DFT results

Within Meep, on r2SCAN with the gap of HSE06, monoclinic double perovskite Sr₂CaMoO₆ is found to have an efficiency of one zone of a flat lens at a wavelength of 532 nm of 38.2 %.